crystal & space group & method & states at the Fermi level [per eV per atom] \\
\hline
cubic Ni$_2$CuGa & Fm$\bar{3}$m & DFT-r2SCAN & 0.60 \\
monoclinic TaNi$_2$Se$_3$ & P2$_1$/m & r2SCAN+rVV10 & 0.47 \\
tetragonal La$_4$Sb$_2$N & I4/mmm & r2SCAN+rVV10 & 0.61 \\
orthorhombic Nb$_3$W$_2$B$_6$ & Cmmm & DFT-r2SCAN & 0.34 \\
tetragonal Sr$_2$MgGeN & P4/mmm & DFT-r2SCAN & 0.31 \\
Sr2AgZrSe5 & Cmc21 & r2SCAN+rVV10 & 0.39 \\
orthorhombic Nb$_5$Ru$_6$Cu & Immm & DFT-r2SCAN & 0.63 \\
orthorhombic ordered Hf$_{2.5}$Zr$_{1.5}$N & Ibam & DFT-r2SCAN & 0.83 \\
Ba4Cu3In & Pmm2 & DFT-r2SCAN & 0.96 \\
CaMn2Si2C & P4/mmm & DFT-r2SCAN & 0.44 \\
tetragonal La$_4$ZrSn$_3$ & I4/mcm & DFT-r2SCAN & 0.65 \\
cubic Ba$_2$Ca$_6$Rh & Fm$\bar{3}$m & DFT-r2SCAN & 1.05 \\
hexagonal Th$_2$AuSi$_3$ & P$\bar{6}$m2 & DFT-r2SCAN & 0.36 \\
AgMo6S8 & R-3 & DFT-r2SCAN & 0.53 \\
tetragonal CoRuGa$_2$ & P4/mmm & DFT-r2SCAN & 0.29 \\
trigonal CeAl$_2$Ge$_2$ & P$\bar{3}$m1 & DFT-r2SCAN & 0.44 \\
triclinic Bi$_4$CoFe$_3$O$_8$(AsO$_4$)$_4$ & P$\bar{1}$ & r2SCAN+U & 0.13 \\
orthorhombic Sc$_6$Ni$_2$Ge & Immm & DFT-r2SCAN & 0.62 \\
CuIn & C2/m & DFT-r2SCAN & 0.24 \\
hexagonal Co$_3$InSn$_5$ & P6/mmm & DFT-r2SCAN & 0.62 \\
orthorhombic Sc$_4$ZnGa$_3$ & Pmm2 & DFT-r2SCAN & 0.66 \\
monoclinic Sc$_2$Ti$_4$Si$_3$N$_3$ & C2/c & DFT-r2SCAN & 0.45 \\
monoclinic Pd$_7$Cu$_2$ & C2/m & DFT-r2SCAN & 1.14 \\
monoclinic LaPd$_2$Sn$_2$ & P2$_1$/m & DFT-r2SCAN & 0.53 \\
orthorhombic NiPt$_2$Zn$_8$ & Immm & DFT-r2SCAN & 0.25 \\
tetragonal Mn$_3$NiPd$_{12}$ & P4/mmm & DFT-r2SCAN & 0.87 \\
monoclinic Sc$_8$GaSn$_2$ & C2/m & DFT-r2SCAN & 0.86 \\
hcp Tb & - & DFT-r2SCAN & 1.19 \\
tetragonal Sr$_2$Au$_4$Al$_3$Sn & P$\bar{4}$m2 & DFT-r2SCAN & 0.35 \\
triclinic ordered Mg$_{0.5}$Zn$_{0.5}$Ga$_2$ & P$\bar{1}$ & DFT-r2SCAN & 0.25 \\
orthorhombic HfRu$_4$Al$_3$ & Pmmm & DFT-r2SCAN & 0.73 \\
orthorhombic Sr$_3$Tl$_2$Pb & Cmmm & DFT-r2SCAN & 0.51 \\